When Sr3Ni2O6 (R-3c) is calculated with r2SCAN+U, the root-mean-square displacement of strontium along the c axis at 298 K is 0.074 Å, the 298 K rms displacement ⟨u_⊥c²⟩^(1/2) of strontium atoms is 0.071 Å, the root-mean-square displacement of nickel along the c axis at 298 K is 0.062 Å, the 298 K rms displacement ⟨u_⊥c²⟩^(1/2) of nickel atoms is 0.069 Å, the root-mean-square displacement of oxygen along the c axis at 298 K is 0.075 Å and the 298 K rms displacement ⟨u_⊥c²⟩^(1/2) of oxygen atoms is 0.077 Å.
When α-In(IO3)3 is calculated with r2SCAN meta-GGA, the root-mean-square displacement of indium along the c axis at 298 K is 0.113 Å, the 298 K rms displacement ⟨u_⊥c²⟩^(1/2) of indium atoms is 0.099 Å, the root-mean-square displacement of iodine along the c axis at 298 K is 0.117 Å, the 298 K rms displacement ⟨u_⊥c²⟩^(1/2) of iodine atoms is 0.113 Å, the root-mean-square displacement of oxygen along the c axis at 298 K is 0.150 Å and the 298 K rms displacement ⟨u_⊥c²⟩^(1/2) of oxygen atoms is 0.135 Å.
When trigonal BaPtIrO6 (P312) is calculated with r2SCAN meta-GGA, the root-mean-square displacement of barium along the c axis at 298 K is 0.082 Å, the 298 K rms displacement ⟨u_⊥c²⟩^(1/2) of barium atoms is 0.104 Å, the root-mean-square displacement of platinum along the c axis at 298 K is 0.090 Å, the 298 K rms displacement ⟨u_⊥c²⟩^(1/2) of platinum atoms is 0.065 Å, the root-mean-square displacement of iridium along the c axis at 298 K is 0.091 Å and the 298 K rms displacement ⟨u_⊥c²⟩^(1/2) of iridium atoms is 0.065 Å.
We ran r2SCAN meta-GGA on rhombohedral Ca3IrO6 (R-3) and found that its root-mean-square displacement of calcium along the c axis at 298 K is 0.084 Å, its 298 K rms displacement ⟨u_⊥c²⟩^(1/2) of calcium atoms is 0.076 Å, its root-mean-square displacement of iridium along the c axis at 298 K is 0.063 Å, its 298 K rms displacement ⟨u_⊥c²⟩^(1/2) of iridium atoms is 0.058 Å, its root-mean-square displacement of oxygen along the c axis at 298 K is 0.088 Å and its 298 K rms displacement ⟨u_⊥c²⟩^(1/2) of oxygen atoms is 0.082 Å.
When orthorhombic YO(NO3) (Pcca) is calculated with r2SCAN+rVV10, the rms displacement of Y along the a axis at 298 K is 0.066 Å, the square root of the b-axis mean-square displacement of Y at 298 K is 0.079 Å, the root-mean-square displacement of yttrium along the c axis at 298 K is 0.066 Å, the rms displacement of N along the a axis at 298 K is 0.090 Å, the square root of the b-axis mean-square displacement of N at 298 K is 0.083 Å and the root-mean-square displacement of nitrogen along the c axis at 298 K is 0.091 Å.
We ran r2SCAN meta-GGA on tetragonal LaRh2B2C (I4/mmm) and found that its root-mean-square displacement of lanthanum along the c axis at 298 K is 0.084 Å, its 298 K rms displacement ⟨u_⊥c²⟩^(1/2) of lanthanum atoms is 0.074 Å, its root-mean-square displacement of rhodium along the c axis at 298 K is 0.068 Å, its 298 K rms displacement ⟨u_⊥c²⟩^(1/2) of rhodium atoms is 0.066 Å, its root-mean-square displacement of boron along the c axis at 298 K is 0.074 Å and its 298 K rms displacement ⟨u_⊥c²⟩^(1/2) of boron atoms is 0.083 Å.
When SrMg2Pt (Cmcm) is calculated with r2SCAN meta-GGA, the rms displacement of Pt along the a axis at 298 K is 0.093 Å, the square root of the b-axis mean-square displacement of Pt at 298 K is 0.112 Å and the root-mean-square displacement of platinum along the c axis at 298 K is 0.099 Å.
When monoclinic MgMnMo2N4 (P2/c) is calculated with r2SCAN meta-GGA, the rms displacement of Mg along the a axis at 298 K is 0.056 Å, the square root of the b-axis mean-square displacement of Mg at 298 K is 0.065 Å, the root-mean-square displacement of magnesium along the c axis at 298 K is 0.065 Å, the rms displacement of Mn along the a axis at 298 K is 0.062 Å, the square root of the b-axis mean-square displacement of Mn at 298 K is 0.085 Å and the root-mean-square displacement of manganese along the c axis at 298 K is 0.080 Å.
We ran r2SCAN meta-GGA on grossite CaAl4O7 and found that its rms displacement of O along the a axis at 298 K is 0.090 Å, its square root of the b-axis mean-square displacement of O at 298 K is 0.085 Å and its root-mean-square displacement of oxygen along the c axis at 298 K is 0.085 Å.
When hexagonal Fe6Ge2Si (P-62m) is calculated with r2SCAN meta-GGA, the root-mean-square displacement of iron along the c axis at 298 K is 0.075 Å, the 298 K rms displacement ⟨u_⊥c²⟩^(1/2) of iron atoms is 0.079 Å, the root-mean-square displacement of germanium along the c axis at 298 K is 0.083 Å, the 298 K rms displacement ⟨u_⊥c²⟩^(1/2) of germanium atoms is 0.072 Å, the root-mean-square displacement of silicon along the c axis at 298 K is 0.070 Å and the 298 K rms displacement ⟨u_⊥c²⟩^(1/2) of silicon atoms is 0.074 Å.
When Sr2InTaO6 (P21/c) is calculated with r2SCAN meta-GGA, the rms displacement of Ta along the a axis at 298 K is 0.055 Å, the square root of the b-axis mean-square displacement of Ta at 298 K is 0.055 Å, the root-mean-square displacement of tantalum along the c axis at 298 K is 0.055 Å, the rms displacement of O along the a axis at 298 K is 0.086 Å, the square root of the b-axis mean-square displacement of O at 298 K is 0.091 Å and the root-mean-square displacement of oxygen along the c axis at 298 K is 0.088 Å.
When orthorhombic BaSm2NiO5 (Immm) is calculated with r2SCAN+U, the rms displacement of Ba along the a axis at 298 K is 0.128 Å, the square root of the b-axis mean-square displacement of Ba at 298 K is 0.091 Å, the root-mean-square displacement of barium along the c axis at 298 K is 0.087 Å, the rms displacement of Sm along the a axis at 298 K is 0.064 Å, the square root of the b-axis mean-square displacement of Sm at 298 K is 0.062 Å and the root-mean-square displacement of samarium along the c axis at 298 K is 0.059 Å.
We ran r2SCAN+U on rhombohedral CoMn2TiO6 (R3) and found that its root-mean-square displacement of cobalt along the c axis at 298 K is 0.079 Å, its 298 K rms displacement ⟨u_⊥c²⟩^(1/2) of cobalt atoms is 0.068 Å, its root-mean-square displacement of manganese along the c axis at 298 K is 0.067 Å, its 298 K rms displacement ⟨u_⊥c²⟩^(1/2) of manganese atoms is 0.065 Å, its root-mean-square displacement of titanium along the c axis at 298 K is 0.067 Å and its 298 K rms displacement ⟨u_⊥c²⟩^(1/2) of titanium atoms is 0.063 Å.
We ran r2SCAN meta-GGA on Pb2(C2O4)Cl2 (C2/m) and found that its rms displacement of O along the a axis at 298 K is 0.138 Å, its square root of the b-axis mean-square displacement of O at 298 K is 0.112 Å, its root-mean-square displacement of oxygen along the c axis at 298 K is 0.112 Å, its rms displacement of Cl along the a axis at 298 K is 0.139 Å, its square root of the b-axis mean-square displacement of Cl at 298 K is 0.141 Å and its root-mean-square displacement of chlorine along the c axis at 298 K is 0.124 Å.
We ran r2SCAN meta-GGA on tetragonal Ca4BiPO (I4mm) and found that its root-mean-square displacement of oxygen along the c axis at 298 K is 0.104 Å and its 298 K rms displacement ⟨u_⊥c²⟩^(1/2) of oxygen atoms is 0.079 Å.
When orthorhombic Ca3AlP3 (Pnma) is calculated with r2SCAN meta-GGA, the rms displacement of P along the a axis at 298 K is 0.090 Å, the square root of the b-axis mean-square displacement of P at 298 K is 0.084 Å and the root-mean-square displacement of phosphorus along the c axis at 298 K is 0.091 Å.
We ran r2SCAN meta-GGA on trigonal Ca2MgS3 (P-3m1) and found that its root-mean-square displacement of calcium along the c axis at 298 K is 0.089 Å, its 298 K rms displacement ⟨u_⊥c²⟩^(1/2) of calcium atoms is 0.086 Å, its root-mean-square displacement of magnesium along the c axis at 298 K is 0.100 Å, its 298 K rms displacement ⟨u_⊥c²⟩^(1/2) of magnesium atoms is 0.107 Å, its root-mean-square displacement of sulfur along the c axis at 298 K is 0.084 Å and its 298 K rms displacement ⟨u_⊥c²⟩^(1/2) of sulfur atoms is 0.085 Å.
We ran r2SCAN meta-GGA on tetragonal LaAgOSe (P4/nmm) and found that its root-mean-square displacement of selenium along the c axis at 298 K is 0.096 Å and its 298 K rms displacement ⟨u_⊥c²⟩^(1/2) of selenium atoms is 0.100 Å.
We ran r2SCAN meta-GGA on hexagonal Dy3CuSiS7 (P63) and found that its root-mean-square displacement of dysprosium along the c axis at 298 K is 0.090 Å, its 298 K rms displacement ⟨u_⊥c²⟩^(1/2) of dysprosium atoms is 0.082 Å, its root-mean-square displacement of copper along the c axis at 298 K is 0.129 Å, its 298 K rms displacement ⟨u_⊥c²⟩^(1/2) of copper atoms is 0.087 Å, its root-mean-square displacement of silicon along the c axis at 298 K is 0.072 Å and its 298 K rms displacement ⟨u_⊥c²⟩^(1/2) of silicon atoms is 0.081 Å.
We ran r2SCAN+rVV10 on monoclinic Ba3Se2S (C2/c) and found that its rms displacement of S along the a axis at 298 K is 0.109 Å, its square root of the b-axis mean-square displacement of S at 298 K is 0.111 Å and its root-mean-square displacement of sulfur along the c axis at 298 K is 0.109 Å.
We ran r2SCAN meta-GGA on monoclinic Nb2V2C3 (C2/m) and found that its rms displacement of Nb along the a axis at 298 K is 0.051 Å, its square root of the b-axis mean-square displacement of Nb at 298 K is 0.049 Å, its root-mean-square displacement of niobium along the c axis at 298 K is 0.054 Å, its rms displacement of V along the a axis at 298 K is 0.056 Å, its square root of the b-axis mean-square displacement of V at 298 K is 0.053 Å and its root-mean-square displacement of vanadium along the c axis at 298 K is 0.052 Å.
When Ca2MnTa2O8 (C2/c) is calculated with r2SCAN+U, the rms displacement of Ta along the a axis at 298 K is 0.075 Å, the square root of the b-axis mean-square displacement of Ta at 298 K is 0.073 Å, the root-mean-square displacement of tantalum along the c axis at 298 K is 0.061 Å, the rms displacement of O along the a axis at 298 K is 0.098 Å, the square root of the b-axis mean-square displacement of O at 298 K is 0.096 Å and the root-mean-square displacement of oxygen along the c axis at 298 K is 0.091 Å.
When orthorhombic Gd7LuO12 (I212121) is calculated with r2SCAN meta-GGA, the rms displacement of O along the a axis at 298 K is 0.078 Å, the square root of the b-axis mean-square displacement of O at 298 K is 0.077 Å and the root-mean-square displacement of oxygen along the c axis at 298 K is 0.078 Å.
We ran r2SCAN meta-GGA on orthorhombic AlSnO(BO3) (Pnma) and found that its rms displacement of Al along the a axis at 298 K is 0.071 Å, its square root of the b-axis mean-square displacement of Al at 298 K is 0.056 Å, its root-mean-square displacement of aluminum along the c axis at 298 K is 0.066 Å, its rms displacement of Sn along the a axis at 298 K is 0.080 Å, its square root of the b-axis mean-square displacement of Sn at 298 K is 0.074 Å and its root-mean-square displacement of tin along the c axis at 298 K is 0.069 Å.
When trigonal BaCd2P2 (P-3m1) is calculated with r2SCAN+rVV10, the root-mean-square displacement of barium along the c axis at 298 K is 0.096 Å, the 298 K rms displacement ⟨u_⊥c²⟩^(1/2) of barium atoms is 0.092 Å, the root-mean-square displacement of cadmium along the c axis at 298 K is 0.104 Å, the 298 K rms displacement ⟨u_⊥c²⟩^(1/2) of cadmium atoms is 0.104 Å, the root-mean-square displacement of phosphorus along the c axis at 298 K is 0.094 Å and the 298 K rms displacement ⟨u_⊥c²⟩^(1/2) of phosphorus atoms is 0.088 Å.
We ran r2SCAN meta-GGA on orthorhombic YScO3 (Ibca) and found that its rms displacement of Y along the a axis at 298 K is 0.061 Å, its square root of the b-axis mean-square displacement of Y at 298 K is 0.060 Å, its root-mean-square displacement of yttrium along the c axis at 298 K is 0.062 Å, its rms displacement of Sc along the a axis at 298 K is 0.067 Å, its square root of the b-axis mean-square displacement of Sc at 298 K is 0.066 Å and its root-mean-square displacement of scandium along the c axis at 298 K is 0.063 Å.
We ran r2SCAN meta-GGA on SrBiO3 (R3) and found that its root-mean-square displacement of strontium along the c axis at 298 K is 0.096 Å, its 298 K rms displacement ⟨u_⊥c²⟩^(1/2) of strontium atoms is 0.093 Å, its root-mean-square displacement of bismuth along the c axis at 298 K is 0.086 Å, its 298 K rms displacement ⟨u_⊥c²⟩^(1/2) of bismuth atoms is 0.075 Å, its root-mean-square displacement of oxygen along the c axis at 298 K is 0.113 Å and its 298 K rms displacement ⟨u_⊥c²⟩^(1/2) of oxygen atoms is 0.107 Å.
When orthorhombic BiIn2IrO8 (Cmmm) is calculated with r2SCAN meta-GGA, the rms displacement of Bi along the a axis at 298 K is 0.057 Å, the square root of the b-axis mean-square displacement of Bi at 298 K is 0.076 Å, the root-mean-square displacement of bismuth along the c axis at 298 K is 0.052 Å, the rms displacement of In along the a axis at 298 K is 0.071 Å, the square root of the b-axis mean-square displacement of In at 298 K is 0.068 Å and the root-mean-square displacement of indium along the c axis at 298 K is 0.055 Å.
When monoclinic CaNi2O4 (P2/c) is calculated with r2SCAN+U, the rms displacement of O along the a axis at 298 K is 0.079 Å, the square root of the b-axis mean-square displacement of O at 298 K is 0.075 Å and the root-mean-square displacement of oxygen along the c axis at 298 K is 0.082 Å.
When monoclinic Re3P4 (C2/m) is calculated with r2SCAN meta-GGA, the rms displacement of Re along the a axis at 298 K is 0.046 Å, the square root of the b-axis mean-square displacement of Re at 298 K is 0.050 Å, the root-mean-square displacement of rhenium along the c axis at 298 K is 0.046 Å, the rms displacement of P along the a axis at 298 K is 0.061 Å, the square root of the b-axis mean-square displacement of P at 298 K is 0.060 Å and the root-mean-square displacement of phosphorus along the c axis at 298 K is 0.058 Å.